[Boltzmann equation in r²SCAN, with Au's mass set to 63.5] YAuO2 (R-3m), temperature: 300, grain: 20, mass of: Au, mass: 63.5: r2SCAN Boltzmann-transport lattice thermal conductivity κ_lat at 300 K, averaged over x, y and z, with the mass of one element artificially changed = 5.50 W/m·K, lattice thermal conductivity along the most conductive direction at 300 K (BTE, r2SCAN, atomic mass of one element changed) = 5.95 W/m·K, lowest directional κL at 300 K (r2SCAN, phonon BTE, mass of one element altered) = 4.60 W/m·K, ratio of κph along the most conductive direction to that along the least conductive at 300 K with one element assigned a different mass (Boltzmann transport, r²SCAN meta-GGA) = 1.29, r2SCAN BTE isotope-pure κph at T = 300 K, averaged over directions, with one element assigned a different mass = 5.50 W/m·K, average frequency-normalised phonon broadening at 300 K from Boltzmann transport in r2SCAN with a modified mass for one element = 6.2 %
[r2SCAN] BeTe (F-43m): volumetric mass density = 5.01 g cm⁻³, energy relative to competing phases = -465 meV/atom, cohesive energy (E_coh) = 3.50 eV per atom [experiment: density 5.09 g/cm³ (zincblende, calculated (X-ray) density), cohesive energy 661 kJ/mol (heats of formation)]